Compound & Symmetry & Case & Method & Remark & Result & lab value \\
\hline
Eu4As2O & I4/mmm & - & r2SCAN+rVV10 & - & heat capacity at constant volume (50 K) 88.9 J/(mol K); heat capacity at constant volume (100 K) 134.4 J/(mol K); heat capacity at constant volume (200 K) 159.6 J/(mol K); heat capacity at constant volume (298 K) 166.6 J/(mol K); heat capacity at constant volume (600 K) 172.2 J/(mol K); heat capacity at constant volume (1000 K) 173.6 J/(mol K) & - \\
α-stannous oxide (SnO) & P4/nmm & - & r2SCAN+rVV10, quasi-harmonic to first order, at constant pressure, with the electrons' part, if any & - & r2SCAN isobaric heat capacity at 300 K 43.6 J/(mol K) & heat capacity 44.31 J/(mol K) (298 K) \\
Ba2Cu2AsP & P-6m2 & - & DFT-r2SCAN & - & energy above the convex hull 6 meV atom⁻¹; atomization energy per atom 3.91 eV per atom; total DOS at the Fermi energy 0.10 per eV per atom; band-structure Sommerfeld coefficient γ_band 1.44 mJ/(mol K²); ρ 5.80 g/cm³ & - \\
NbFeCoZn & F-43m & - & DFT-r2SCAN & - & energy above the convex hull 144 meV atom⁻¹; atomization energy per atom 4.38 eV per atom; total DOS at the Fermi energy 0.45 per eV per atom; band-structure Sommerfeld coefficient γ_band 4.20 mJ/(mol K²); ρ 8.57 g/cm³ & - \\
Ca2FeAgN & P4/mmm & - & DFT-r2SCAN & - & energy above the convex hull 64 meV atom⁻¹; atomization energy per atom 3.81 eV per atom; total DOS at the Fermi energy 0.77 per eV per atom; band-structure Sommerfeld coefficient γ_band 9.10 mJ/(mol K²); ρ 4.56 g/cm³ & - \\
Y4NbN5 & I4 & - & DFT-r2SCAN & - & energy above the convex hull 73 meV atom⁻¹; atomization energy per atom 6.45 eV per atom; total DOS at the Fermi energy 0.27 per eV per atom; band-structure Sommerfeld coefficient γ_band 6.4 mJ/(mol K²); ρ 6.30 g/cm³ & - \\
amorphous SiBOxNy (Si:B = 58:42, O:N = 53:47) & - & - & r2SCAN+rVV10 & a learned potential made the glass & S_vib at T = 300 K 1.32 k_B per atom; zero-point energy 119 meV atom⁻¹ & - \\
Ru2Co & P-3m1 & (0001) surface plane, 6.3 Å film & PBEsol+DMFT & - & Sommerfeld constant 18.663 mJ/(mol K²) & - \\
Mo3AsP2 & R32 & - & PET-OMAD-S (machine-learned potential) & - & average linear thermal expansion coefficient at 300 K 6.660 ppm/°C; Grüneisen parameter at 300 K 1.613; heat capacity at constant pressure (300 K) 132.00 J/(mol K); S at 298.15 K 139.86 J/(mol K) & - \\
BiSn4S5 & I4 & - & r2SCAN+rVV10 & - & energy above the convex hull 131 meV atom⁻¹; atomization energy per atom 3.54 eV per atom; total DOS at the Fermi energy 0.25 per eV per atom; band-structure Sommerfeld coefficient γ_band 5.9 mJ/(mol K²); ρ 5.64 g/cm³; ΔEf with SOC -0.348 eV per atom & - \\
Rh3Cu5 & R-3m & - & DFT-r2SCAN & - & energy above the convex hull 51 meV atom⁻¹; atomization energy per atom 4.42 eV per atom; total DOS at the Fermi energy 0.84 per eV per atom; band-structure Sommerfeld coefficient γ_band 15.84 mJ/(mol K²); ρ 10.37 g/cm³ & - \\
BN & F-43m & - & a learned potential, harmonic, on a structure that the potential relaxed and DFT didn't & - & first phononic band gap edge ratio from a machine-learned interatomic potential (upper/lower, 1 when there is no gap) 1; zero-point energy from a machine-learned potential 162.5 meV atom⁻¹; vibrational entropy at 298 K from a machine-learning potential 6.2 J/(mol K) & BN (phase not stated): standard entropy 3.54 cal/(mol K) (298 K) \\
Pd13Te2 & P-1 & - & DFT-r2SCAN & - & energy above the convex hull 19 meV atom⁻¹; atomization energy per atom 4.00 eV per atom; total DOS at the Fermi energy 0.66 per eV per atom; band-structure Sommerfeld coefficient γ_band 23.4 mJ/(mol K²); ρ 11.44 g/cm³; ΔEf with SOC -0.142 eV per atom & - \\
NaBa2AgO4 & P4/mmm & - & DFT-r2SCAN & - & vibrational entropy S_vib at T = 50 K 20.8 J/(mol K); vibrational entropy S_vib at T = 100 K 68.8 J/(mol K); vibrational entropy S_vib at T = 200 K 155.2 J/(mol K); vibrational entropy S_vib at T = 298 K 220.8 J/(mol K); vibrational entropy S_vib at T = 600 K 349.6 J/(mol K); vibrational entropy S_vib at T = 1000 K 448.8 J/(mol K) & - \\
Pt4Cu15Au & P4/mmm & - & DFT-r2SCAN & - & energy above the convex hull 1 meV atom⁻¹; atomization energy per atom 4.37 eV per atom; total DOS at the Fermi energy 0.31 per eV per atom; band-structure Sommerfeld coefficient γ_band 14.8 mJ/(mol K²); ρ 12.73 g/cm³; ΔEf with SOC -0.133 eV per atom & - \\
Y5CoAg2 & Pbam & - & DFT-r2SCAN & - & energy above the convex hull 40 meV atom⁻¹; atomization energy per atom 4.04 eV per atom; total DOS at the Fermi energy 0.85 per eV per atom; band-structure Sommerfeld coefficient γ_band 16.08 mJ/(mol K²); ρ 5.74 g/cm³ & - \\
wurtzite magnesium selenide (MgSe) & P6_3mc & - & PBEsol, harmonic & - & ratio of upper to lower edge frequency of the lowest phonon band gap (PBEsol, 1 if no gap) 1.574; PBEsol zero-point energy 34.4 meV atom⁻¹; S_vib (298 K, PBEsol) 66.8 J/(mol K) & MgSe (rock salt, Fm-3m): standard entropy 62.76 J/(mol K) (298 K) \\
Na3Sr7Pt2 & Cmmm & - & DFT-r2SCAN & - & energy above the convex hull 10 meV atom⁻¹; atomization energy per atom 2.64 eV per atom; total DOS at the Fermi energy 0.47 per eV per atom; band-structure Sommerfeld coefficient γ_band 13.3 mJ/(mol K²); ρ 3.34 g/cm³; ΔEf with SOC -0.356 eV per atom & - \\
Ho2O2Se & P-3m1 & - & DFT-r2SCAN & - & heat capacity at constant volume (50 K) 26.0 J/(mol K); heat capacity at constant volume (100 K) 59.0 J/(mol K); heat capacity at constant volume (200 K) 93.0 J/(mol K); heat capacity at constant volume (298 K) 107.5 J/(mol K); heat capacity at constant volume (600 K) 120.0 J/(mol K); heat capacity at constant volume (1000 K) 123.0 J/(mol K) & - \\
SrNi(CN)4·5H2O & C2/m & - & r2SCAN+rVV10 & - & vibrational entropy S_vib at T = 50 K 50 J/(mol K); vibrational entropy S_vib at T = 100 K 140 J/(mol K); vibrational entropy S_vib at T = 200 K 308 J/(mol K); vibrational entropy S_vib at T = 298 K 442 J/(mol K); vibrational entropy S_vib at T = 600 K 730 J/(mol K); vibrational entropy S_vib at T = 1000 K 978 J/(mol K) & - \\
MnAlIrO6 & P-31c & - & r2SCAN+U & - & energy above the convex hull 121 meV atom⁻¹; total DOS at the Fermi energy 0.26 per eV per atom; band-structure Sommerfeld coefficient γ_band 5.40 mJ/(mol K²); ρ 7.16 g/cm³; ΔEf with SOC -1.821 eV per atom & - \\
Pd12Sn3Si & P4/mmm & - & DFT-r2SCAN & - & energy above the convex hull 60 meV atom⁻¹; atomization energy per atom 4.45 eV per atom; total DOS at the Fermi energy 0.23 per eV per atom; band-structure Sommerfeld coefficient γ_band 8.8 mJ/(mol K²); ρ 11.08 g/cm³; ΔEf with SOC -0.463 eV per atom & - \\
FeCo2Pt8 & C2/m & - & DFT-r2SCAN & - & energy above the convex hull 34 meV atom⁻¹; atomization energy per atom 5.58 eV per atom; total DOS at the Fermi energy 0.78 per eV per atom; band-structure Sommerfeld coefficient γ_band 20.1 mJ/(mol K²); ρ 18.12 g/cm³; ΔEf with SOC -0.150 eV per atom & - \\
PdHBr4 & C2/c & - & r2SCAN+rVV10 & - & energy above the convex hull 79 meV atom⁻¹; atomization energy per atom 2.36 eV per atom; total DOS at the Fermi energy 0.28 per eV per atom; band-structure Sommerfeld coefficient γ_band 4.02 mJ/(mol K²); ρ 4.26 g/cm³ & - \\
SrCrP2O7 & P2_1/c & - & r2SCAN+U & - & heat capacity at constant volume (50 K) 31 J/(mol K); heat capacity at constant volume (100 K) 80 J/(mol K); heat capacity at constant volume (200 K) 143 J/(mol K); heat capacity at constant volume (298 K) 182 J/(mol K); heat capacity at constant volume (600 K) 238 J/(mol K); heat capacity at constant volume (1000 K) 260 J/(mol K) & - \\
CrRuTe & Cmcm & at 4 GPa & PBEsol+DMFT & - & Sommerfeld constant 11.496 mJ/(mol K²) & - \\
vanadium(IV) oxide(R) (VO2) & - & +2.4% shear strain between [110] and [001] & PBEsol+DMFT & - & Sommerfeld constant 21.561 mJ/(mol K²) & - \\
TiVGe & I4/mmm & (001) surface, 13.8 Å film & PBEsol+DMFT & - & Sommerfeld constant 6.945 mJ/(mol K²) & - \\
CaPt2Sn2 & P4/nmm & - & DFT-r2SCAN & - & energy above the convex hull 51 meV atom⁻¹; atomization energy per atom 4.79 eV per atom; total DOS at the Fermi energy 0.39 per eV per atom; band-structure Sommerfeld coefficient γ_band 4.65 mJ/(mol K²); ρ 9.93 g/cm³; ΔEf with SOC -0.762 eV per atom & - \\
Hf4Nb2In3C3 & C2/c & - & DFT-r2SCAN & - & energy above the convex hull 0.0 meV atom⁻¹; atomization energy per atom 6.42 eV per atom; total DOS at the Fermi energy 0.42 per eV per atom; band-structure Sommerfeld coefficient γ_band 11.9 mJ/(mol K²); ρ 10.48 g/cm³; ΔEf with SOC -0.731 eV per atom & - \\
BaCu2As2 & P4/mmm & - & DFT-r2SCAN & - & energy above the convex hull 74 meV atom⁻¹; atomization energy per atom 3.66 eV per atom; total DOS at the Fermi energy 0.38 per eV per atom; band-structure Sommerfeld coefficient γ_band 4.55 mJ/(mol K²); ρ 6.57 g/cm³ & - \\
HgNp2Cl7 & Cmmm & - & r2SCAN+rVV10 & - & energy above the convex hull 189 meV atom⁻¹; atomization energy per atom 3.96 eV per atom; total DOS at the Fermi energy 0.52 per eV per atom; band-structure Sommerfeld coefficient γ_band 12.2 mJ/(mol K²); ρ 4.89 g/cm³; ΔEf with SOC -1.940 eV per atom & - \\